{"compound": "Rb₂CdUSe₄", "space_group": "P2/m", "method": "r2SCAN+rVV10", "electron effective mass along b [m₀]": 2.9, "effective electron mass in the c direction [m₀]": 11}
{"compound": "SrIn₂F₆", "space_group": "C2/c", "method": "r2SCAN meta-GGA", "electron effective mass along a direction 3° from [001] [m₀]": 0.68, "me* at 3° from the (100) plane normal [m₀]": 1.1, "electron effective mass along b [m₀]": 5.9}